First-principles data

Calculations on CdHg2SeTe2 [Cmc2_1, #36] with r2SCAN with spin–orbit coupling (remark: The undoped crystal's own electrons and holes change the coefficient by 10 μV/K or more up to 10¹⁹ per cm³ at 300 K, up to 10²⁰ at 600 K and up to 10²⁰ at 900 K, and the second set's often at heavier doping and lower temperature too. Those values, of which some even have their sign reversed, hang on the gap, and on giving electrons and holes the same relaxation time. r2SCAN can close a real gap. HSE06 gives these bands a gap of 0.25 eV) yield an undoped thermopower at 300 K with ∇T along a of -73 uV/K, an undoped thermopower at 600 K with ∇T along a of -75 uV/K, an undoped thermopower at 900 K with ∇T along a of -76 uV/K, an intrinsic b-axis thermopower at 300 K of -75 uV/K, an intrinsic b-axis thermopower at 600 K of -75 uV/K and an intrinsic b-axis thermopower at 900 K of -74 uV/K. With r2SCAN+rVV10, we obtain for ErISe [Pmmn, #59] a pressure derivative of the highest mode frequency of 3.1 cm-1/GPa, a Grüneisen parameter of the highest-frequency mode of 0.23, a minimum mode Grüneisen parameter γ_min (ω ≥ 50 cm-1) of 0.0 and a bulk modulus of 15 GPa.